Simulation summary

crystal; space group; method; result
Ti4CN2; I4/mmm, No. 139; r²SCAN; unit cell volume (14 atoms) 153.9 Å³
TiNi5; F-43m; OFR2; unit cell volume (24 atoms) 271.3 Å³
24R-SiC; R3m; Tersoff (force field); "unit cell volume (hexagonal axes) 470.3 Å³; number of atoms in the cell 48; volume per atom 9.798 Å³"
Sc5Sb4S; I4/mmm, No. 139; HSE; "unit cell volume 474.9 Å³; number of atoms in the cell 20"
Bi3Se4Br; C2/m, No. 12; r2SCAN+rVV10; "unit cell volume 921.3 Å³; number of formula units Z 4; volume per atom 28.79 Å³"
CuFeVO4; C2221; PBE+U; "unit cell volume 636.7 Å³; number of formula units Z 8"
Mg6ScHf5N12; F222, No. 22; r²SCAN; unit cell volume (96 atoms) 1067 Å³
CoPt2Cu; R3m, No. 160; r²SCAN; unit cell volume (hexagonal axes, Z = 3) 163.5 Å³
Cu3Au-type TiIr3; -; LDA; "unit cell volume (4 atoms) 55.12 Å³; volume per atom 13.78 Å³"
TaNbAu; P4/nmm; GGA-PBEsol; "unit cell volume 104.2 Å³; number of atoms in the cell 6"
hexagonal WSi2; P6422, No. 181; GGA-PBE; "unit cell volume (9 atoms) 122.5 Å³; volume per atom 13.62 Å³"
CaGaP2O8; C2/m; r²SCAN; "unit cell volume 286.9 Å³; number of atoms in the cell 24"
Sc2Cd2O; P4/nmm, No. 129; r2SCAN+rVV10; "unit cell volume 185.6 Å³; number of formula units Z 2"
Hf2Ti3N5; I4/mmm, No. 139; GGA-PBE; "unit cell volume 211.2 Å³; number of formula units Z 2"
UAl3; Pm-3m, No. 221; revTPSS; unit cell volume (4 atoms) 76.16 Å³
Sc3VO6; R-3, No. 148; r2SCAN+U; "unit cell volume (hexagonal axes, 60 atoms) 690.0 Å³; volume per atom 11.50 Å³"
PdH; Pbam; r²SCAN; "unit cell volume 142.9 Å³; number of formula units Z 8; volume per atom 8.930 Å³"
Zr2CdAl; P4/mmm, No. 123; GGA-PBEsol; "unit cell volume (Z = 1) 78.65 Å³; volume per atom 19.66 Å³"
PbTe; P63/mmc, No. 194; LDA; "unit cell volume (Z = 2) 130.5 Å³; volume per atom 32.62 Å³"
Ca2Mo2NO5; P4/mmm, No. 123; r²SCAN; unit cell volume (10 atoms) 120.6 Å³
zinc-blende CdSe; -; Stillinger-Weber (force field); "unit cell volume 221.4 Å³; number of formula units Z 4; volume per atom 27.68 Å³"
Sr2AuO3; C2/m; r²SCAN; unit cell volume (Z = 4) 389.3 Å³
Ru4Si3Ge; R3, No. 146; MACE-MPA-0 (machine-learned potential); "unit cell volume (hexagonal axes) 325.4 Å³; number of formula units Z 3"
wolframite-type ScTaO4; P2/c, No. 13; LDA; unit cell volume (12 atoms) 134.3 Å³
Li2CeAs2; P-3m1, No. 164; GGA-PBE; unit cell volume (Z = 1) 108.4 Å³
anti-NiAs-type NbN; -; r²SCAN; unit cell volume (4 atoms) 42.64 Å³
coesite (SiO2); C2/c, No. 15; GGA-PBEsol; "unit cell volume 555.6 Å³; number of formula units Z 16"
Mg3ZnSi4N8; R-3m, No. 166; GGA-PBE; "unit cell volume (hexagonal axes) 415.6 Å³; number of formula units Z 3"
CdBiS2Cl; C2/m, No. 12; r²SCAN; unit cell volume (Z = 4) 486.3 Å³
CaCd2ZnTe4; R3m, No. 160; r²SCAN; "unit cell volume (hexagonal axes) 851.6 Å³; number of atoms in the cell 24"
Na6NiSi2; P-3m1, No. 164; r²SCAN; unit cell volume (9 atoms) 267.8 Å³
SrCd2As2; P-3m1; GGA-PBE; unit cell volume (5 atoms) 132.7 Å³